{"formula": "Ta5NbMo6", "sg": "Immm", "xc": "r²SCAN", "resistivity × MFP, worst axis [×10⁻¹⁶ Ω m²]": 8.22}
{"formula": "SrRh6SbAs3", "sg": "P-6m2", "xc": "r²SCAN", "resistivity × MFP, worst axis [×10⁻¹⁶ Ω m²]": 21.9}
{"formula": "Mg6Pd10Cu", "sg": "P-31m", "xc": "r²SCAN", "resistivity × MFP, worst axis [×10⁻¹⁶ Ω m²]": 17.0}
{"formula": "Y8Bi3AsTe4", "sg": "R-3m", "xc": "r²SCAN+rVV10", "resistivity × MFP, worst axis [×10⁻¹⁶ Ω m²]": 24.7}